Computed values

We ran r2SCAN+rVV10 on Pd₃S₈V₂ (space group P3̄m1, #164) (at a temperature of 600 K) and found that its frequency below which heat is carried (50%) is 29 cm-1 and its frequency below which heat is carried (90%) is 102 cm-1. We ran r2SCAN+rVV10 on Mn₂PS₆ (space group P3̄1m, #162) (at a temperature of 600 K) and found that its frequency below which heat is carried (50%) is 100 cm-1 and its frequency below which heat is carried (90%) is 209 cm-1. We ran DFT (r2SCAN) on B₂InO₆Sc (space group R3̄, #148) (at a temperature of 600 K) and found that its frequency below which heat is carried (50%) is 86 cm-1 and its frequency below which heat is carried (90%) is 244 cm-1. We ran DFT (r2SCAN) on F₆Rb₂Tc (space group P3̄m1, #164) (at a temperature of 300 K) and found that its frequency below which heat is carried (50%) is 51 cm-1 and its frequency below which heat is carried (90%) is 223 cm-1. When Sr2Sb2O7 (space group Imma) (at 300 K) is calculated with DFT (r2SCAN), the frequency below which heat is carried (50%) is 56 cm-1 and the frequency below which heat is carried (90%) is 226 cm-1. When Cl₇Cu₂Rb₃ (space group Ccce, #68) (at a temperature of 300 K) is calculated with r2SCAN+rVV10, the frequency below which heat is carried (50%) is 29 cm-1 and the frequency below which heat is carried (90%) is 91 cm-1. When BaSeTe (space group Cc, #9) (at a temperature of 300 K) is calculated with r2SCAN+rVV10, the frequency below which heat is carried (50%) is 25 cm-1 and the frequency below which heat is carried (90%) is 72 cm-1. We ran r2SCAN+rVV10 on As₂MgSr₂ (space group Cmc2₁, #36) (at a temperature of 300 K) and found that its frequency below which heat is carried (50%) is 43 cm-1 and its frequency below which heat is carried (90%) is 108 cm-1. When rutile nickel difluoride (space group P4₂/mnm, #136) (at a temperature of 600 K) is calculated with r2SCAN+U, the frequency below which heat is carried (50%) is 108 cm-1 and the frequency below which heat is carried (90%) is 226 cm-1. When Cu₂HgO₄ (space group I4₁/a, #88) (at a temperature of 600 K) is calculated with DFT (r2SCAN), the frequency below which heat is carried (50%) is 51 cm-1 and the frequency below which heat is carried (90%) is 272 cm-1. When CoK₂O₇V₂ (space group P4̄2₁m, #113) (at a temperature of 300 K) is calculated with r2SCAN+U, the frequency below which heat is carried (90%) is 254 cm-1. When Se₂TlY (space group R3̄m, #166) (at a temperature of 300 K) is calculated with r2SCAN+rVV10, the frequency below which heat is carried (50%) is 32 cm-1 and the frequency below which heat is carried (90%) is 165 cm-1. We ran DFT (r2SCAN) on bismuth metaphosphate (space group P2₁/c, #14) (at a temperature of 300 K) and found that its frequency below which heat is carried (50%) is 45 cm-1 and its frequency below which heat is carried (90%) is 254 cm-1. We ran DFT (r2SCAN) on α-samarium metaborate (at a temperature of 600 K) and found that its frequency below which heat is carried (50%) is 152 cm-1 and its frequency below which heat is carried (90%) is 847 cm-1. When CuO₇Rb₄Si₂ (space group P1̄, #2) (at a temperature of 300 K) is calculated with DFT (r2SCAN), the frequency below which heat is carried (50%) is 47 cm-1 and the frequency below which heat is carried (90%) is 454 cm-1. When calcium nitride hydride (space group Fd3̄m, #227) (at a temperature of 300 K) is calculated with DFT (r2SCAN), the frequency below which heat is carried (50%) is 75 cm-1 and the frequency below which heat is carried (90%) is 203 cm-1.